Calculated properties

| Crystal | Symmetry | Theory | Result |
|---|---|---|---|
| Pb3CdSe4 | C2/m | GFN1-xTB (tight binding) | unit cell volume (Z = 2) 409.5 Å³ |
| NiZn2Al | P4/mmm | r2SCAN meta-GGA | volume of the conventional unit cell 51.20 Å³; number of atoms in the cell 4 |
| Nb3Tc | Fm-3m | r2SCAN meta-GGA | unit cell volume 269.4 Å³; number of formula units Z 4 |
| TiRh2 | Pnma | r2SCAN meta-GGA | unit cell volume (12 atoms) 170.9 Å³; volume per atom 14.24 Å³ |
| Mg2Sc2Zr6C3N7 | Pmmm | r2SCAN meta-GGA | unit cell volume (Z = 1) 240.2 Å³ |
| SrNi3As | P4/nmm | DFT (PBE) | conventional cell volume (Z = 2) 166.2 Å³; volume per atom 16.62 Å³ |
| CuNi4O5 | Pnnm | r2SCAN+U | cell volume V (Z = 2) 184.6 Å³ |
| Heusler NbRu2Al | - | PET-OMAD-S (machine-learned potential) | cell volume (Z = 4) 229.6 Å³ |
| YCu | Pm-3m | DFT (PBEsol) | conventional cell volume (Z = 1) 40.13 Å³ |
| BaCa2Br6 | P-31m | DFT (PBEsol) | volume of the unit cell (9 atoms) 320.5 Å³ |
| CsCl-type IrAl | - | DFT (PBE) | unit cell volume (Z = 1) 27.55 Å³; volume per atom 13.78 Å³ |
| TaRu2Ag | Fm-3m | PET-OMat-S (machine-learned potential) | cell volume V (Z = 4) 251.0 Å³ |